Simulation summary

- NbCoAs (niobium cobalt arsenide) in Pnma, No. 62: r2SCAN + spin-orbit coupling Nb orbital moment for magnetization along the c axis -0.005 Bohr magnetons, Co orbital moment for magnetization along the c axis 0.040 Bohr magnetons, μ_orb of Nb (spins ∥ a) -0.004 Bohr magnetons, μ_orb of Co (spins ∥ a) 0.030 Bohr magnetons
- Ba2Zn4Ge3Bi in P-4m2: r2SCAN real part of the dielectric function at 633 nm 9.2, imaginary part of the relative permittivity at 633 nm 21
- trigonal Ti6O (10-10)/monoclinic ZnWO4 (010) junction: r2SCAN+rVV10 shortest film–substrate distance 1.91 angstrom, dipole potential step across the interface -0.938 eV
- Zr-Pd-Zn compound ZrPdZn2 in P21/m, No. 11: r2SCAN enthalpy of formation -0.5 eV/atom
- TlInRuH6 (thallium indium ruthenium hydride) in P312, No. 149: DD-RSH-CAM calculated lowest direct band-gap energy E_dir 2.791 eV
- Ca-Ni-Rh-Ga compound CaNiRh2Ga4 in R-3m, No. 166: r2SCAN CIELAB lightness 78, redness (a*) 5, CIELAB yellow-blue coordinate b* 10, C* (CIELAB color) 11
- AgCe2NP2 in C2/m, No. 12: r2SCAN Ce 5d partial density of states at the Fermi level per eV per Ce atom 0.084, Ce 4f partial density of states at the Fermi level per eV per Ce atom 2.67, Ag 4d partial density of states at the Fermi level per eV per Ag atom 0.022, P 3p partial density of states at the Fermi level per eV per P atom 0.051, N 2p partial density of states at the Fermi level per eV per N atom 0.020
- Cu2Se3SiTeZn in Cm, No. 8: r2SCAN + spin-orbit coupling (remark: The undoped crystal's own electrons and holes change the coefficient by 10 μV/K or more up to 10¹⁸ per cm³ at 600 K and up to 10¹⁹ at 900 K, and the second set's often at heavier doping and lower temperature too. Those values, of which some even have their sign reversed, hang on the gap, and on giving electrons and holes the same relaxation time. r2SCAN usually makes a gap too narrow. HSE06 gives these bands a gap of 1.27 eV) intrinsic conductivity per unit relaxation time (σ/τ) at T = 600 K 0.0077 ×10¹⁸ per Ω m s, intrinsic conductivity per unit relaxation time (σ/τ) at T = 900 K 0.13 ×10¹⁸ per Ω m s
- ZnAl2Se4 (zinc aluminum selenide) in Fd-3m, No. 227, T/K = 300: r2SCAN median free path of the heat carriers 77 nm, median v_g of heat-carrying phonons 2.9 km/s, median relaxation time τ of the heat carriers 23 ps
- LuTi2N2 (lutetium titanium nitride) in Immm, No. 71: r2SCAN compression modulus 173 GPa
- Mn5In2Si in I4/mmm, (114) surface: PET-MAD, on structures that it relaxed and DFT didn't (remark: on the second side of (114), with the saddle 1.35 eV below the gas) N2 dissociation barrier starting from the gas-phase molecule, with energies and relaxed structures from a machine-learned interatomic potential 0.00 eV
- MgBeTe2 (magnesium beryllium telluride) in I-42d, No. 122, (101)-oriented surface, terminated by half a plane of Te, with Mg beneath, from the bulk band edges: r2SCAN+rVV10 E_vac − E_CBM 3.3 eV